Computed values

We ran DFT (r2SCAN) on Cd4S3Te (P3m1) and found that its volume of the unit cell is 221.1 Å³ and its number of formula units Z is 1.